DFT results

crystal & space group & theory & DOS at the Fermi level [per eV per atom] \\
\hline
Ca8Bi5Te & I-4, tetragonal & r2SCAN+rVV10 & 0.44 \\